AuRhIr2Ba2B4 in C222, #21; SCAN+rVV10; cell volume (20 atoms): 345.3 Å³
CuAcSrH6 in C2, #5; r2SCANh; cell volume: 258.1 Å³; number of formula units Z: 2
V3(PO4)2 in P21/c; r²SCAN; cell volume (Z = 2): 299.0 Å³
Li3N in Fm-3m; r²SCAN; cell volume (16 atoms): 122.7 Å³; volume per atom: 7.670 Å³
CsCl-type MgLi; r²SCAN; cell volume: 40.38 Å³; number of atoms in the cell: 2
Al2GaN3 in P-3m1, #164; PET-OMat-S (machine-learned potential); cell volume: 53.07 Å³; number of atoms in the cell: 6; volume per atom: 8.845 Å³
Ti5Ni3 in Cmcm; r²SCAN; cell volume (Z = 4): 464.6 Å³
Rb2BaMgSb2 in P-4m2; r²SCAN; cell volume (Z = 1): 255.2 Å³; volume per atom: 42.54 Å³
CuGa2PSe2 in I-4m2; vdW-DF2; cell volume: 296.5 Å³; number of atoms in the cell: 12
InBi3Se6 in Cmc21, #36; r2SCAN+D3(BJ)-ATM; cell volume: 1144 Å³; number of formula units Z: 4
AuCuF4 in C2/m, #12; DFT-LDA; cell volume (12 atoms): 148.7 Å³
BaNi2GaSi in I4mm; PET-OMat-S (machine-learned potential); cell volume: 200.7 Å³; number of atoms in the cell: 10
SnPt8 in I4/mmm, #139; r²SCAN; cell volume: 283.3 Å³; number of formula units Z: 2
BaCdPF in P4/nmm; GGA-PBEsol; cell volume: 173.9 Å³; number of formula units Z: 2
ZrPd8 in I4/mmm; PET-MAD-S 1.6 (machine-learned potential); cell volume (Z = 2): 279.9 Å³; volume per atom: 15.55 Å³
MnCrO4 in P2/c; r2SCAN+U; cell volume (Z = 2): 111.2 Å³